{"compound": "Cd3SeS2", "space_group": "Fdd2, No. 43", "method": "r2SCAN+rVV10", "distance to the convex hull [meV per atom]": 5, "E_coh [eV/atom]": 2.90, "crystal density [g cm⁻³]": 5.09}
{"compound": "RuZnTlCl6", "space_group": "P312, No. 149", "method": "r2SCAN+rVV10", "distance to the convex hull [meV per atom]": 52, "E_coh [eV/atom]": 3.15, "crystal density [g cm⁻³]": 4.11, "SOC-corrected formation energy [eV/atom]": -1.067}
{"compound": "C9H12N6O5", "space_group": "P-1, No. 2", "method": "r2SCAN+rVV10", "distance to the convex hull [meV per atom]": 204, "E_coh [eV/atom]": 4.76, "crystal density [g cm⁻³]": 1.72}
{"compound": "AuNaP2", "space_group": "C2/c, No. 15", "method": "r2SCAN meta-GGA", "distance to the convex hull [meV per atom]": 0.0, "E_coh [eV/atom]": 3.22, "crystal density [g cm⁻³]": 5.77, "SOC-corrected formation energy [eV/atom]": -0.397}